Computed values

formula, functional, remark, result
cubic MgS (100) on rhombohedral LaAlO3 (10-14), r2SCAN+rVV10, -, work of separation 1.13 J/m²; shortest distance across 1.99 Å; interface dipole 0.410 eV
MoSi2 (101) (molybdenum disilicide structure) covered by RuAl (110), r2SCAN+rVV10, this method failed its lab check, work of separation 3.95 J/m²; work of adhesion (at most twice the metal's surface energy) 3.95 J/m²; contact angle 63 degrees
"P41212 TeO2(110) on P-3m1 Mg3Sb2(0001), fit 2", r2SCAN+rVV10, -, work of separation 1.76 J/m²; shortest distance across 1.93 Å; interface dipole -0.605 eV
hexagonal Zr (0001) on tetragonal TmOI (001), r2SCAN+rVV10, this method failed a lab check: work of separation, work of separation 0.518 J/m²
"aragonite-type LaBO3 (011) on orthorhombic ScAlN2 (100) [wurtzite (11-20)], lattice match 2", r2SCAN+rVV10, -, work of separation 1.52 J/m²; shortest distance across 2.10 Å; interface dipole -1.11 eV
P-62m SrAs(10-10) on P3121 Te(10-10), r2SCAN+rVV10, -, work of separation 0.979 J/m²; shortest distance across 2.68 Å; interface dipole -1.90 eV
hexagonal Nd (0001) on cubic BaS (100), r2SCAN+rVV10, this method failed a lab check: work of separation, work of separation 0.87 J/m²
cubic TlBr (100) on Ruddlesden-Popper Ba2ZrS4 (001), r2SCAN+rVV10, -, work of separation 0.287 J/m²; shortest distance across 2.91 Å; interface dipole -0.0978 eV
tetragonal W5Si3 (100) on orthorhombic AlGaN2 (010) [wurtzite (10-10)], r2SCAN+rVV10, this method failed a lab check: work of separation, work of separation 1.92 J/m²
Fm-3m SrO(100) on I-42d CuGaS2(110), r2SCAN+rVV10, -, work of separation 0.80 J/m²; shortest distance across 1.90 Å; interface dipole -3.14 eV
P63/mmc NiSb(0001) on P-31c Ti6O(0001), r2SCAN+rVV10, -, work of separation 3.65 J/m²; shortest distance across 2.33 Å; contact potential -0.14 eV
cubic TbNiSb (110) on tetragonal ZnSiAs2 (110), r2SCAN+rVV10, -, work of separation 1.46 J/m²; shortest distance across 2.19 Å; interface dipole -1.21 eV